Simulation summary

r2SCAN gives MgCoCrO4 (P4122) a magnetic moment of 0.00 μB/formula unit.
r2SCAN predicts that Pd4Sb3Sn (Imm2) has a magnetic moment per formula unit of 0.00 μB.
PBEsol+SOC gives CCo2LiRh (P4/mmm) (remark: another spin order may be lower) a magnetic moment of 1.87 μB/formula unit.
r2SCAN predicts that CuSb2Tb (P4/nmm) (remark: 4f moments left out) has a total magnetic moment per formula unit of 0.00 μB.
r2SCAN predicts that Ni2CrSe4 (Imma) has a total spin moment of 2.35 μB per formula unit.
r2SCAN+U predicts that GeO9V3 (Cc) (remark: the magnetic order is undecided) has a total spin moment per formula unit of 1.00 μB.
r2SCAN+U predicts that Li2CaTiO4 (I-42m) has a total magnetic moment per formula unit of 0.00 μB.
r2SCAN predicts that B4GdRu4 (I41/acd) has a magnetic moment per formula unit of 0.00 μB.
r2SCAN predicts that BeCoNiSi (R-3m) has a total magnetic moment per formula unit of 1.07 μB.
HSE06 gives FeGa (Pm-3m) (remark: doubtful: the run may have ended in a false, metastable or unconverged electronic or spin state) a total spin moment of 2.85 μB/formula unit.
r2SCAN+rVV10 predicts that ScPaI6 (C2/m) has a total magnetic moment per formula unit of 0.00 μB.
r2SCAN+rVV10 predicts that ErO6SeY (P312) (remark: 4f moments left out) has a magnetic moment of 0.00 μB/formula unit.